* SrLi₂Cs₂Br₆ [No. 12]: r²SCAN+rVV10 unit cell volume (Z = 2) 802.3 Å³
* La6As2SbP3 [C2/m]: MACE-MPA-0 (machine-learned potential) unit cell volume (Z = 2) 709.0 Å³
* Mg₅SrS₆ [No. 12]: DFT (r2SCAN) unit cell volume (24 atoms) 461.2 Å³
* Ga4Al4N7P [Cm]: MACE-MPA-0+D3(BJ) (machine-learned potential) unit cell volume 382.5 Å³, number of atoms in the cell 32
* ZrHfBa₂O₆ [No. 225]: DFT (PBE) unit cell volume 600.0 Å³, number of formula units Z 4
* ZnHgSeTe [Pmm2]: Stillinger-Weber (force field) unit cell volume (4 atoms) 112.0 Å³
* LiNaGe₂Si₂N₆ [No. 8]: PET-OMAD-S (machine-learned potential) unit cell volume 265.6 Å³, number of formula units Z 2
* Li₆O₂ClBr [No. 123]: DFT (PBE) unit cell volume (10 atoms) 122.0 Å³
* GeSi3C3Sn [P3m1]: DFT (PBEsol) unit cell volume (8 atoms) 111.6 Å³
* AlMg₃B₈ [No. 191]: DFT (r2SCAN) unit cell volume (Z = 1) 110.4 Å³
* Pb₄La₅ [No. 62]: DFT (r2SCAN) unit cell volume (36 atoms) 1252 Å³, volume per atom 34.77 Å³
* InZn₂AgS₄ [No. 7]: hybrid DFT (HSE06) unit cell volume 355.4 Å³, number of atoms in the cell 16